Computed values

- YMg2Cu2 in I4/mmm: DFT-r2SCAN D(E_F) 0.58 per eV per atom
- triclinic CuWO4 in P-1, double counting: following, bands: pbesol, kelvin: 600: PBEsol+DMFT at 600 K with no U on the anions minimum of the magnetic-ion character at the VBM and at the CBM (DMFT, 0 if gapless or if the gap is set by a wide band) 36 %